Computed values

Compound  Symmetry  Method  Coefficient of the T-linear term in the electronic heat capacity [mJ/(mol K²)]
Co5Ni3  Cmmm  PBEsol+DMFT  163.44